Calculated properties

Task: estimate the DFT (r2SCAN) result for Ir$_{3}$PdGe$_{4}$ (Pm, #6).
Answer: ħω_p (intraband, unscreened) 3.91 eV, lowest principal unscreened plasma frequency 2.18 eV, first (lowest) plasmon energy 20.76 eV, solar absorptance of an opaque sample 52 %, luminous transmittance T$_{lum}$ for a 10 nm thin film 27 % and hyperbolic spectral bandwidth Δ(ħω) 0.01 eV